Computed values

Calculations on Ag2 Ba1 S3 Sn1 Te1 (P1) with HSE06 + spin-orbit coupling yield an intrinsic S(900 K) along the σ_max axis of 123 μV K⁻¹, a thermoelectric power of the undoped crystal along its second-best conducting axis at 900 K of 45 μV K⁻¹, an intrinsic Seebeck coefficient along the least conductive principal axis at 600 K of -357 μV K⁻¹ and an intrinsic Seebeck coefficient along the least conductive principal axis at 900 K of -127 μV K⁻¹.